First-principles data

* FeSe<sub>4</sub>O<sub>10</sub> (space group Pnc2, orthorhombic): r²SCAN+U m*<sub>DOS</sub> (electrons) 5.4 m₀, CB effective density of states at room temperature 3.2e+20 cm^-3, ΔE to next CB (same spin) 0.00 eV, hole effective mass m<sub>p</sub>* 5.7 m₀, density-of-states mass m<sub>d</sub>* for holes 6.9 m₀, N<sub>V</sub> (300 K) 4.5e+20 cm^-3
* Rb<sub>2</sub>TbYO<sub>4</sub> (space group P-3m1, trigonal), O-site F (FO), site 2d at 1/3 2/3 0.91: hybrid DFT (HSE06) (remark: further charges may be stable; 4f levels left out) transition level ε(+/0) measured from the VBM 5.26 eV, transition level ε(+/0) measured down from the CBM 0.05 eV
* Zr<sub>2</sub>Fe<sub>3</sub>Ge (space group P6<sub>3</sub>/mmc, hexagonal): DFT (PBEsol) ΔH<sub>f</sub> -0.50 eV per atom
* interface between amorphous Al<sub>0.5</sub>Dy<sub>0.5</sub>O<sub>1.09</sub>N<sub>0.27</sub> and 4H-SiC: r²SCAN with hybrid band edges (remark: a learned potential made the glass; this method failed a lab check: barrier for electrons; 4f levels left out) conduction band offset (barrier for electrons) 0.218 eV
* AlGeP (space group P3m1), Ge vacancy, site 1c at 2/3 1/3 0.65, in the growth that favours it most: r²SCAN with HSE06 band edges (remark: further charges may be stable) formation energy ΔE<sub>f</sub> with the Fermi level at the center of the bandgap 2.20 eV
* Mg<sub>14</sub>GaSn (space group P-6m2, hexagonal), neutral missing Mg atom (VMg) (next to 2 Ga and 10 Mg), 32-atom cell: DFT (r2SCAN) average displacement of first-nearest-neighbor atoms away from the defect site -0.057 Å, maximum displacement of a host atom from its unrelaxed position 0.248 Å
* LiTl<sub>2</sub>Cr<sub>3</sub>F<sub>12</sub> (space group C2, monoclinic): r²SCAN+U volume 14.8 Å3/atom
* PdCu<sub>2</sub>Ag (space group Cmmm, orthorhombic): DFT (r2SCAN) modulus of rigidity 46.2 GPa, modulus of elasticity in tension 126 GPa, Poisson's ratio ν 0.36, ρ 10.3 g/cm3, bulk modulus B 151 GPa, universal anisotropy index A^U 4.0
* Mg2Ir2Ge (space group P4/mbm), 193Ir Mössbauer spectrum: DFT (r2SCAN) Ir isomer shift δ (vs. Ir metal) -0.07 mm/s
* Pd2TbGe2 (space group #139), neutral vacant Tb site, Tb-rich limit: DFT (r2SCAN) defect formation energy without geometry optimisation 4.35 eV, net magnetic moment change without the 4f contribution 0.0 Bohr magnetons
* RuZnSn4 (space group I4/mcm), 99Ru Mössbauer spectrum: DFT (r2SCAN) Ru isomer shift δ (vs. Ru metal) -0.67 mm/s, ruthenium nuclear quadrupole coupling e²Qq 0.03 mm/s, main component V<sub>zz</sub> of the EFG tensor at Ru 0.37 ×10²¹ V/m², (V<sub>xx</sub> − V<sub>yy</sub>)/V<sub>zz</sub> at the Ru site 0.00
* NaLiCdTiO4 (space group I-4), +1.5% biaxial strain in the (001) plane: r²SCAN+D3(BJ) mean clamped-ion dielectric constant 3.384, directionally averaged long-wavelength refractive index 1.840, birefringence (n<sub>e</sub> − n<sub>o</sub>) 0.041
* Ba<sub>8</sub>PdAg<sub>2</sub> (space group C2/m, monoclinic): DFT (r2SCAN) cohesive energy of the solid 2.57 eV per atom, ρ 4.21 g/cm3
* NiZrTeO6 (space group P-31c), at 300 K: r²SCAN+U κ<sub>L</sub> along a in a single 100 nm grain 3.4 W/mK, lattice thermal conductivity along the b axis within a single 100 nm grain 3.4 W/mK, κ<sub>L</sub> ∥ c (within one 100 nm grain) 3.0 W/mK
* BaIn<sub>4</sub>F<sub>12</sub> (space group Im-3m, cubic): DFT (r2SCAN) main component V<sub>zz</sub> of the EFG tensor at Ba 0.00 ×10²¹ V/m², main component V<sub>zz</sub> of the EFG tensor at In -5.85 ×10²¹ V/m², (V<sub>xx</sub> − V<sub>yy</sub>)/V<sub>zz</sub> at the In site 0.00, size of the In NMR quadrupolar coupling C<sub>Q</sub> 109 MHz, highest nuclear quadrupole resonance frequency of indium 18.2 MHz, main component V<sub>zz</sub> of the EFG tensor at F 12.0 ×10²¹ V/m²
* LaCu<sub>0.25</sub>Al<sub>0.75</sub>O<sub>3</sub> (space group R-3c, rhombohedral), random solid solution: DFT (r2SCAN) volume 11.1 Å3/atom